{"formula": "Na2BaV4N8", "sg": "P4mm", "xc": "r2SCAN", "unit-cell volume (15 atoms) [Å³]": 221.0, "volume per atom [Å³]": 14.73}
{"formula": "GeSb2Se2Te2", "sg": "Imm2", "xc": "PBEsol", "unit-cell volume [Å³]": 399.5, "number of atoms in the cell": 14}